Computed values

SrYAgS3 in C2/m, electron transport by r2SCAN + spin-orbit coupling → highest power factor over relaxation time (300 K) 3.3 ×10¹⁰ W/(m K² s), highest power factor over relaxation time (600 K) 9.2 ×10¹⁰ W/(m K² s), highest power factor over relaxation time (900 K) 16 ×10¹⁰ W/(m K² s)
ThNI in P4/nmm, p-type conduction by r2SCAN + spin-orbit coupling → highest power factor over relaxation time (300 K) 16 ×10¹⁰ W/(m K² s), highest power factor over relaxation time (600 K) 33 ×10¹⁰ W/(m K² s), highest power factor over relaxation time (900 K) 48 ×10¹⁰ W/(m K² s)
LaRhC2 in P41, electrons by r2SCAN + spin-orbit coupling (remark: The undoped crystal's own electrons and holes change the coefficient by 10 μV/K or more up to 10²⁰ per cm³ at 300 K, up to 10²¹ at 600 K and up to 10²¹ at 900 K, and the second set's often at heavier doping and lower temperature too. Those values, of which some even have their sign reversed, hang on the gap, and on giving electrons and holes the same relaxation time. r2SCAN can close a real gap. HSE06 gives these bands a gap of 0.19 eV) → highest power factor over relaxation time (300 K) 12 ×10¹⁰ W/(m K² s), highest power factor over relaxation time (600 K) 30 ×10¹⁰ W/(m K² s), highest power factor over relaxation time (900 K) 28 ×10¹⁰ W/(m K² s)
LaAgSeS in R-3m, electron transport by r2SCAN + spin-orbit coupling → highest power factor over relaxation time (300 K) 3.2 ×10¹⁰ W/(m K² s), highest power factor over relaxation time (600 K) 11 ×10¹⁰ W/(m K² s), highest power factor over relaxation time (900 K) 23 ×10¹⁰ W/(m K² s)